Computed values

r2SCAN+rVV10 run on Y8PtSb3Te4 (R-3m, #166) finished: spin contribution to the total magnetic moment with SOC = 1.11 μB per formula unit
r2SCAN+rVV10 shifted to the HSE06 gap run on C12H8BrClN2O4 (P-1, #2) finished: refractive index n at 38° from [100] (λ = 589 nm) = 1.52, n (λ = 589 nm, E at 41° to b) = 1.97, 589 nm refractive index for polarization 26° off the c-axis = 2.08
r2SCAN+D3(BJ) run on NbMo3S8 (Cm, #8) finished: ΔEf = -1.12 eV per atom
PBEsol+DMFT at 600 K, paramagnetic, with an assumed rate for phonons run on CaMgMnTi3O8 (R3m, #160), double counting: following, bands: pbesol, kelvin: 600 (remark: with mostly assumed scattering) finished: DMFT-calculated specific electrical resistance at 600 K = 310 μΩ-cm, DMFT Seebeck coefficient at 600 K = -62 μV K⁻¹
PET-MAD-S 1.6 (machine-learned potential) run on Hg3Be3Se4Te2 (P3m1, #156) finished: lowest optical phonon frequency at Γ (imaginary shown as negative) = 20.01 1/cm
r2SCAN+rVV10 run on C4H12O10Sr (P-1, #2) finished: energy above the convex hull = 74 meV/atom, cohesive energy = 4.49 eV per atom, crystal density = 2.10 g/cm³
r²SCAN run on Cu3(PO4)2·H2O (C2/c, #15) finished: elastic constant C46 = -2.1 GPa
r²SCAN run on ZnTeO4 (F-43m) finished: net magnetic moment μ = 0.00 μ_B/atom
SevenNet-l3i5 (machine-learned potential) run on W2CrMn (Fm-3m, #225) finished: lowest optical phonon frequency at Γ (imaginary shown as negative) = 108.1 1/cm
r²SCAN run on MgCo3B2 (P6/mmm, #191) finished: Im ε_inter at ħω = 0.5 eV = 51, Im ε_inter at ħω = 0.75 eV = 19, Im ε_inter at ħω = 1 eV = 21, Im ε_inter at ħω = 1.25 eV = 30, Im ε_inter at ħω = 1.5 eV = 22, Im ε_inter at ħω = 2 eV = 13
r2SCAN with HSE06 band edges run on Sc2S3 (C2/m, #12), Mg at the Sc position (Mg_Sc), site 2d at 0 0.5 0.5, in the growth that favours it most finished: defect formation energy at mid-gap = 0.46 eV
HSE06+SOC run on Sr3SbN (P63/mmc, #194), hole-type charge carriers finished: peak thermoelectric power factor per relaxation time at 300 K = 2.2 ×10¹⁰ W/(m K² s), peak thermoelectric power factor per relaxation time at 600 K = 7.3 ×10¹⁰ W/(m K² s), peak thermoelectric power factor per relaxation time at 900 K = 14 ×10¹⁰ W/(m K² s)
MS-B86bl run on LiIn5 (P4/mmm, #123) finished: ΔEf = -0.10 eV per atom
r²SCAN run on Ca3Zr2O7 (Cmcm) finished: net magnetic moment μ = 0.00 μ_B/atom
r2SCAN+rVV10 run on Zr3Bi2Sb (Cmcm) finished: Sb 5s orbital occupancy per atom = 1.5, occupied Sb 5s band center relative to the Fermi level = -9.74 eV, Sb 5p orbital occupancy per atom = 3.6, occupied Sb 5p band center relative to the Fermi level = -3.06 eV
r2SCAN on a learned potential's paths run on Sc2SbAs (P63/mmc, #194), Sc diffusing interstitially, path: the easiest finished: migration barrier = 2.12 eV
r²SCAN run on LuY7O12 (I212121, #24), at 600 K finished: phononic part of the thermal conductivity for heat flow along the crystallographic a axis = 5.1 W m⁻¹ K⁻¹, lattice thermal conductivity κl in the b direction = 5.1 W m⁻¹ K⁻¹, lattice thermal conductivity along the c axis = 5.0 W m⁻¹ K⁻¹
r²SCAN run on half-Heusler HfPdSn (F-43m), at 600 K finished: frequency at which the normalised accumulated lattice thermal conductivity for 100 nm crystallites reaches 50% = 83 1/cm, frequency at which the normalised accumulated lattice thermal conductivity for 100 nm crystallites reaches 90% = 142 1/cm
GGA-PBEsol run on Cr3HfTi2N6 (P3m1, #156), Ni at the Cr position (Ni_Cr) (site 1 of 3), 1 in 12 finished: density of electronic states g(E) within roughly 0.4 eV on either side of the Fermi level = 0.499 states/eV per atom, highest spin magnetic moment among all atomic sites = 2.124 Bohr magnetons
r²SCAN run on SmMgTl (P-62m, #189) finished: ΔEf = -0.47 eV per atom
r²SCAN run on Mg7ZnIn12 (P-1) finished: shortest Mg–Zn bond length = 2.74 Å, shortest Mg–In bond length = 3.01 Å
r2SCAN+U run on Sr2CuSb2O8 (C2/m) finished: ΔEf = -2.10 eV per atom
r²SCAN run on Ca3LaAu2 (Pmc21) finished: optical dielectric constant (real part, 633 nm) = -8.7, imaginary part of the dielectric function at 633 nm = 12
r²SCAN run on Nd3Co13B2 (P6/mmm) finished: Im ε_inter at ħω = 3 eV = 14, Im ε_inter at ħω = 5 eV = 6.8